Calculated properties

[r2SCANh] GaTi4SbO12 in P2/m: volume of the unit cell (Z = 1) = 189.7 Å³, volume per atom = 10.54 Å³
[r2SCAN] NiPd14Pt in Amm2, orthorhombic: volume of the unit cell = 474.2 Å³, number of atoms in the cell = 32
[HSE03] MgGeP2 in P-4m2: volume of the unit cell = 87.75 Å³, number of atoms in the cell = 4
[r2SCAN+U] KFe2O3 in P2_1/m, monoclinic: volume of the unit cell = 142.4 Å³, number of atoms in the cell = 12